Computed values

| formula | symmetry | theory | result |
|---|---|---|---|
| monoclinic HfSiO$_{4}$ | P2$_{1}$/m, #11 | MACE-MPA-0 (machine-learned potential) | cell volume 130.4 Å³; number of atoms in the cell 12 |
| cubic CoMn | Pm$\bar{3}$m, #221 | PET-OMat-S (machine-learned potential) | cell volume (Z = 1) 23.16 Å³ |
| monoclinic Bi$_{2}$Sr$_{2}$O$_{2}$Se$_{3}$ | C2/m, #12 | r²SCAN | cell volume 446.8 Å³; number of atoms in the cell 18; volume per atom 24.82 Å³ |
| CuAl2Br8 | C2/m | r²SCAN+U+rVV10 | cell volume (Z = 2) 666.2 Å³; volume per atom 30.28 Å³ |
| SbAsTe3 | C2/m | r²SCAN+D3(BJ) | cell volume (20 atoms) 625.0 Å³; volume per atom 31.25 Å³ |
| trigonal ZrAg | P$\bar{3}$m1, #164 | GGA-PBEsol | cell volume (4 atoms) 77.30 Å³; volume per atom 19.32 Å³ |
| Hf7W6O30 | P3 | r²SCAN+rVV10 | cell volume 581.8 Å³; number of atoms in the cell 43 |
| monoclinic SeCl$_{2}$ | C2, #5 | r²SCAN+rVV10 | cell volume 162.3 Å³; number of atoms in the cell 6 |
| tetragonal Al$_{2}$PbS$_{4}$ | I4, #79 | r²SCAN+rVV10 | cell volume 321.2 Å³; number of formula units Z 2 |
| orthorhombic Ni$_{2}$YbAsP | Fmm2, #42 | MACE-MPA-0 (machine-learned potential) | cell volume 302.8 Å³; number of formula units Z 4 |
| Chevrel-phase Mo$_{6}$LaS$_{8}$ | - | r²SCAN | cell volume (hexagonal axes, 45 atoms) 846.4 Å³ |
| rhombohedral Al$_{3}$Pd$_{4}$Ge | R3, #146 | GGA-PBE | cell volume (hexagonal axes, 24 atoms) 359.3 Å³; volume per atom 14.97 Å³ |
| η-Fe$_{3}$Mo$_{3}$N | Fd$\bar{3}$m, #227 | r²SCAN | cell volume (Z = 16) 1384 Å³ |
| tetragonal Rh$_{2}$GdSi$_{2}$ | I4/mmm, #139 | GGA-PBE | cell volume (Z = 2) 166.7 Å³ |
| cubic Au$_{2}$S | Pn$\bar{3}$m, #224 | CHGNet 0.3.0 (machine-learned potential) | cell volume (Z = 2) 155.7 Å³; volume per atom 25.96 Å³ |
| orthorhombic VAgCs$_{2}$S$_{4}$ | Fddd, #70 | B3LYP | cell volume 2224 Å³; number of atoms in the cell 64 |